Cu4Cd3Rh in I4/mmm by DFT-PBEsol (remark: doubtful) => ⟨d⟩ from the Cd site to its 12 NNs 2.757 Å